RbDy2Ag3Te5 [Cmcm] / r²SCAN+rVV10 / electron density of states mass 0.67 m_e / effective density of conduction states at 300 K 1.4e+19 per cm³ / distance to the next conduction band 0.00 eV / hole mass 0.37 m_e / hole density of states mass 0.50 m_e / effective density of valence states at 300 K 8.8e+18 per cm³
CsSbCl4 [C2/m] / r²SCAN+rVV10 / electron density of states mass 3.6 m_e / effective density of conduction states at 300 K 1.7e+20 per cm³ / distance to the next conduction band 0.00 eV / hole mass 2.5 m_e / hole density of states mass 7.3 m_e / effective density of valence states at 300 K 4.9e+20 per cm³
AcMg2N4V [No. 31] / r2SCAN / electron density of states mass 8.7 m_e / effective density of conduction states at 300 K 6.4e+20 per cm³ / distance to the next conduction band 0.00 eV / hole mass 1.6 m_e / hole density of states mass 2.8 m_e / effective density of valence states at 300 K 1.2e+20 per cm³
Ho2O7Ru2 pyrochlore / r2SCAN / electron density of states mass 1.2 m_e / effective density of conduction states at 300 K 3.2e+19 per cm³ / distance to the next conduction band of its spin 0.27 eV / hole mass 2.0 m_e / hole density of states mass 1.9 m_e / effective density of valence states at 300 K 6.6e+19 per cm³
CaCrO4 [No. 141] / r2SCAN / electron density of states mass 1.4 m_e / effective density of conduction states at 300 K 4.3e+19 per cm³ / distance to the next conduction band 0.32 eV / hole mass 4.9 m_e / hole density of states mass 6.0 m_e / effective density of valence states at 300 K 3.7e+20 per cm³
Cu2HfTe3 [No. 12] / r2SCAN / electron density of states mass 1.4 m_e / effective density of conduction states at 300 K 4.4e+19 per cm³ / distance to the next conduction band 0.37 eV / hole mass 0.32 m_e / hole density of states mass 0.45 m_e / effective density of valence states at 300 K 7.7e+18 per cm³
Co2Sn3Te3 [No. 148] / r2SCAN / electron density of states mass 5.1 m_e / effective density of conduction states at 300 K 2.9e+20 per cm³ / distance to the next conduction band 0.00 eV / hole mass 0.23 m_e / hole density of states mass 0.21 m_e / effective density of valence states at 300 K 2.4e+18 per cm³
Br6MnPuTl [No. 163] / r²SCAN+U+rVV10 / electron density of states mass 14 m_e / effective density of conduction states at 300 K 1.3e+21 per cm³ / distance to the next conduction band of its spin 0.00 eV / distance to the conduction bottom of the other spin 1.68 eV / hole density of states mass 23 m_e / effective density of valence states at 300 K 2.7e+21 per cm³
Ag3K2P2Rb [No. 166] / r²SCAN+rVV10 / electron density of states mass 0.35 m_e / effective density of conduction states at 300 K 5.3e+18 per cm³ / distance to the next conduction band 0.80 eV / hole mass 0.71 m_e / hole density of states mass 1.3 m_e / effective density of valence states at 300 K 3.6e+19 per cm³
Br2CdCl2Cs2 [No. 139] / r²SCAN+rVV10 / electron density of states mass 0.48 m_e / effective density of conduction states at 300 K 8.3e+18 per cm³ / distance to the next conduction band 2.33 eV / hole mass 3.7 m_e / hole density of states mass 7.4 m_e / effective density of valence states at 300 K 5e+20 per cm³
O15RaSr4Ti5 [No. 123] / r2SCAN / electron density of states mass 2.4 m_e / effective density of conduction states at 300 K 9.2e+19 per cm³ / distance to the next conduction band 0.00 eV / hole mass 2.3 m_e / hole density of states mass 5.9 m_e / effective density of valence states at 300 K 3.6e+20 per cm³
SrAl2Si2O8 [P-3c1] / r2SCAN / electron density of states mass 0.48 m_e / effective density of conduction states at 300 K 8.3e+18 per cm³ / distance to the next conduction band 0.53 eV / hole mass 3.0 m_e / hole density of states mass 5.1 m_e / effective density of valence states at 300 K 2.9e+20 per cm³
BaS6Sn3 [No. 11] / r²SCAN+rVV10 / electron density of states mass 0.89 m_e / effective density of conduction states at 300 K 2.1e+19 per cm³ / distance to the next conduction band 0.17 eV / hole mass 2.4 m_e / hole density of states mass 5.2 m_e / effective density of valence states at 300 K 3e+20 per cm³
CuMnS4Tl2 [No. 70] / r2SCAN / electron density of states mass 2.1 m_e / effective density of conduction states at 300 K 7.8e+19 per cm³ / distance to the next conduction band of its spin 0.13 eV / hole mass 0.80 m_e / hole density of states mass 2.9 m_e / effective density of valence states at 300 K 1.3e+20 per cm³
CoRb3Rh2S6 [No. 12] / r2SCAN / electron density of states mass 1.8 m_e / effective density of conduction states at 300 K 6.3e+19 per cm³ / distance to the next conduction band 0.17 eV / hole mass 1.5 m_e / hole density of states mass 5.6 m_e / effective density of valence states at 300 K 3.4e+20 per cm³
double perovskite BiLuO6Sr2 / r2SCAN / electron density of states mass 0.62 m_e / effective density of conduction states at 300 K 1.2e+19 per cm³ / distance to the next conduction band 0.02 eV / hole mass 2.2 m_e / hole density of states mass 3.9 m_e / effective density of valence states at 300 K 1.9e+20 per cm³
Ag7AlF12 [No. 2] / r2SCAN / electron density of states mass 6.5 m_e / effective density of conduction states at 300 K 4.1e+20 per cm³ / distance to the next conduction band of its spin 0.08 eV / hole mass 20 m_e / hole density of states mass 9.8 m_e / effective density of valence states at 300 K 7.7e+20 per cm³
CdFKSe [No. 186] / r²SCAN+rVV10 / electron density of states mass 0.26 m_e / effective density of conduction states at 300 K 3.3e+18 per cm³ / distance to the next conduction band 0.39 eV / hole mass 0.84 m_e / hole density of states mass 2.9 m_e / effective density of valence states at 300 K 1.2e+20 per cm³
Cs4CdU3O12 [Im-3m] / r2SCAN / electron density of states mass 28 m_e / effective density of conduction states at 300 K 3.7e+21 per cm³ / distance to the next conduction band 0.00 eV / hole mass 2.8 m_e / hole density of states mass 9.1 m_e / effective density of valence states at 300 K 6.9e+20 per cm³
C8H8CuN2O6 [No. 14] / r²SCAN+rVV10 / electron density of states mass 13 m_e / effective density of conduction states at 300 K 1.2e+21 per cm³ / distance to the next conduction band of its spin 0.00 eV / distance to the conduction bottom of the other spin 2.63 eV / hole density of states mass 16 m_e / effective density of valence states at 300 K 1.5e+21 per cm³
double perovskite IrNiO6Sr2 [No. 14] / r²SCAN+U / electron density of states mass 9.3 m_e / effective density of conduction states at 300 K 7.1e+20 per cm³ / distance to the next conduction band of its spin 0.00 eV / hole mass 6.0 m_e / hole density of states mass 13 m_e / effective density of valence states at 300 K 1.2e+21 per cm³
C11H10CrO3 [No. 11] / r²SCAN+rVV10 / electron density of states mass 3.5 m_e / effective density of conduction states at 300 K 1.6e+20 per cm³ / distance to the next conduction band 0.00 eV / hole mass 11 m_e / hole density of states mass 10 m_e / effective density of valence states at 300 K 8.1e+20 per cm³
Na3NiO3 [No. 2] / r²SCAN+U / electron density of states mass 20 m_e / effective density of conduction states at 300 K 2.3e+21 per cm³ / distance to the next conduction band of its spin 0.06 eV / hole mass 10 m_e / hole density of states mass 8.6 m_e / effective density of valence states at 300 K 6.3e+20 per cm³
Br6GaK2Sc [No. 148] / r²SCAN+rVV10 / electron density of states mass 3.8 m_e / effective density of conduction states at 300 K 1.9e+20 per cm³ / distance to the next conduction band 0.06 eV / hole mass 1.3 m_e / hole density of states mass 3.2 m_e / effective density of valence states at 300 K 1.4e+20 per cm³